First-principles data

At the r2SCAN meta-GGA level, N5Sc3W (R-3m, No. 166) shows a volume of the conventional unit cell (hexagonal axes) of 2732 Å³ and a number of formula units Z of 24. At the r2SCAN meta-GGA level, Co3Fe (P4/mmm, No. 123) shows a volume of the conventional unit cell (Z = 1) of 44.76 Å³ and a volume per atom of 11.19 Å³. At the r2SCAN meta-GGA level, GeHfMn (P-62m, No. 189) shows a volume of the conventional unit cell (9 atoms) of 149.1 Å³. According to MACE-MPA-0 (machine-learned potential), half-Heusler BiDyPt has a volume of the conventional unit cell of 303.6 Å³, a number of formula units Z of 4 and a volume per atom of 25.30 Å³. According to DFT-LDA, Li3Mg (Fm-3m) has a volume of the conventional unit cell of 303.2 Å³, a number of atoms in the cell of 16 and a volume per atom of 18.95 Å³. According to GGA-PBE, Ge4S7Se (R3m, No. 160) has a volume of the conventional unit cell (hexagonal axes) of 743.2 Å³ and a number of formula units Z of 3. According to r2SCAN meta-GGA, HfMoNb2 (Immm, No. 71) has a volume of the conventional unit cell of 145.9 Å³ and a number of atoms in the cell of 8. According to r2SCAN meta-GGA, Ge5Mn6SbZr (P-6m2, No. 187) has a volume of the conventional unit cell (13 atoms) of 192.3 Å³. At the GGA-PBEsol level, CoNi2Sn8 (P-1, No. 2) shows a volume of the conventional unit cell of 234.6 Å³, a number of atoms in the cell of 11 and a volume per atom of 21.33 Å³. At the r2SCAN meta-GGA level, Sr2TaNO3 (Immm) shows a volume of the conventional unit cell of 206.6 Å³ and a number of formula units Z of 2. At the GGA-PBEsol level, AsInZr2 (R3m, No. 160) shows a volume of the conventional unit cell (hexagonal axes) of 261.8 Å³ and a number of formula units Z of 3. At the r2SCAN meta-GGA level, B2Os3Sm (P6/mmm, No. 191) shows a volume of the conventional unit cell (6 atoms) of 81.06 Å³. According to vdW-DF-cx, ordered PbSe0.5Te0.5 (P4/nmm, No. 129) has a volume of the conventional unit cell of 249.9 Å³ and a number of atoms in the cell of 8. According to r2SCAN+rVV10, BiRu2O5 (Pnma) has a volume of the conventional unit cell of 369.0 Å³ and a number of formula units Z of 4. At the r2SCAN meta-GGA level, Cu2InMg3 (P4/mmm, No. 123) shows a volume of the conventional unit cell of 106.2 Å³ and a number of atoms in the cell of 6. At the r2SCAN+rVV10 level, AuBi2Te5 (R-3m, No. 166) shows a volume of the conventional unit cell (hexagonal axes) of 733.9 Å³ and a number of formula units Z of 3. According to r2SCAN meta-GGA, AuMg4Sn3 (P4/mmm, No. 123) has a volume of the conventional unit cell (8 atoms) of 175.9 Å³ and a volume per atom of 21.99 Å³. According to SG4, Al2Cu4HfZn (P4/mmm, No. 123) has a volume of the conventional unit cell (8 atoms) of 110.0 Å³. At the GGA-PBEsol level, Cl2Pb (Fm-3m, No. 225) shows a volume of the conventional unit cell of 331.8 Å³ and a number of formula units Z of 4. According to DFT-LDA, Sr2CoAuO (P4/mmm) has a volume of the conventional unit cell (5 atoms) of 95.44 Å³ and a volume per atom of 19.09 Å³. According to r2SCAN+rVV10, AcS3Th (Pnma, No. 62) has a volume of the conventional unit cell (Z = 4) of 500.8 Å³. According to SevenNet-0 (machine-learned potential), MoN2Zn (P-6m2, No. 187) has a volume of the conventional unit cell (16 atoms) of 170.7 Å³. At the rigid-ion Morse (force field) level, 1T-Li2MnO2 shows a volume of the conventional unit cell (Z = 1) of 46.63 Å³. At the PW91 level, zinc-blende CdS (F-43m) shows a volume of the conventional unit cell of 206.4 Å³ and a number of formula units Z of 4.